monoclinic C7H8S (P21) (+3.6% (010) biaxial strain) was studied in PET-OMAD-S+D3(BJ) (machine-learned potential) (remark: doubtful: it relaxed to a cell whose proportions differ from the given one's by over 8%), where its strain energy equals 0.628 meV/atom and its average in-plane stress (tensile positive) equals 0.253 GPa.
Within r²SCAN, Ge9C (R3m) is found to have a lowest q = 0 optical phonon frequency ν_opt (minus sign if imaginary) of 51.17 cm-1.
tetragonal Ga4GeSb2Se (I-42m) (T = 300 K) was studied in r²SCAN+rVV10, where its phonon thermal conductivity (κ_ph) equals 9.9 W m⁻¹ K⁻¹, its phonon thermal conductivity of the isotopically pure crystal equals 10 W m⁻¹ K⁻¹, its phonon thermal conductivity κ_ph in grains of size 100 nm equals 4.9 W m⁻¹ K⁻¹, its phonon thermal diffusivity D_ph equals 6.6 mm²/s, its volumetric heat capacity at constant volume equals 1.51 MJ/(m³ K) and its heat-capacity-weighted anharmonic linewidth-to-frequency ratio in percent equals 0.86.
Within r²SCAN+rVV10, monoclinic RbK3Ag2As2 (Pm) is found to have an electron effective mass along b of 0.21 m_e, an electron mass 9° off the [10−1] direction of 0.63 m_e and an electron mass 7° off the [101] direction of 0.98 m_e.
Within r²SCAN+rVV10, monoclinic Ge2TeS6 (P21) is found to have a density ρ of 3.38 g/cm³, an energy above the convex hull of competing phases of 48 meV/atom and an E_coh of 3.45 eV per atom.
Within r²SCAN, tetragonal Nb3In (P4/mmm) is found to have a real part of the dielectric constant at a wavelength of 633 nm of -1.3 and an imaginary part of the dielectric function at 633 nm of 31.
Within derived from AMSET without the carriers' screening of phonons (r²SCAN's bands fitted to HSE06's, with spin-orbit coupling), and from the phonons' Boltzmann equation (r²SCAN), chalcopyrite copper gallium telluride is found to have a p-type zT_max at 600 K with κ_lat extrapolated from 300 K of 0.268.
monoclinic Bi2TaNbO8 (C2) was studied in SG4 (remark: doubtful: it includes the strain energy of another functional's geometry), where its excess enthalpy over a mechanical mixture of C2/c BiNbO4 and C2/c BiTaO4 equals 0.522 meV/atom.
Within r²SCAN, AlB2-type zirconium diboride (P6/mmm) is found to have a density of electronic states g(E) within roughly 0.4 eV on either side of the Fermi level of 0.104 states/eV per atom, a Drude plasma energy ħω_p averaged over directions of 4.541 eV, a Drude ħω_p (ab-plane component) of 4.589 eV, a Drude ħω_p (c-axis component) of 4.443 eV, a (ρλ)_avg over directions of 23.00 10⁻¹⁶ Ω m² and a ρλ perpendicular to the c-axis of 22.51 10⁻¹⁶ Ω m².
hexagonal Pd2CuAu3In3 (P-62m) was studied in r²SCAN, where its C11 equals 157 GPa, its C12 equals 135 GPa, its C13 equals 103 GPa, its C33 equals 136 GPa and its C44 equals 19.4 GPa.
Sr2Te2S5 (P-1) was studied in r²SCAN+rVV10, where its C45 equals 0.0 GPa, its C46 equals 0.0 GPa and its C56 equals 4.6 GPa.
cubic Lu2ZnO4 (Fd-3m) was studied in r²SCAN, where its electric field gradient V_zz at Lu equals 0.80 ×10²¹ V/m², its quadrupole asymmetry parameter for lutetium equals 0.00, its Lu quadrupolar coupling constant C_Q (absolute value) equals 67.2 MHz, its Lu NQR frequency ν_NQR (highest line) equals 14.4 MHz, its electric field gradient V_zz at Zn equals 0.00 ×10²¹ V/m² and its electric field gradient V_zz at O equals 5.20 ×10²¹ V/m².
monoclinic InVSbO6 (C2/c) was studied in r²SCAN+U, where its average volume per atom equals 11.5 Å^3/atom.
monoclinic Y4Al2S (C2/m) was studied in r²SCAN, where its maximum ρλ over the transport axes equals 97.2 ×10⁻¹⁶ Ω m².
triclinic Li2Mn5O10 (P-1) was studied in r²SCAN+U, where its mean Bader charge on lithium atoms equals 0.90 e, its mean Bader charge on manganese atoms equals 1.91 e and its mean Bader charge on oxygen atoms equals -1.13 e.
Within r²SCAN+U+rVV10, TlCdCo2Br8 (P-1) is found to have a magnitude of the Co spin magnetic moment with spin-orbit coupling of 2.61 μB.